First-principles data

| crystal | symmetry | system | method | F adsorption energy (HSE06) [eV] |
|---|---|---|---|---|
| BaLa2O4 | Pnma | (100) surface | the study of adsorption in HSE06 (starting from r2SCAN's structures) | 0.088 |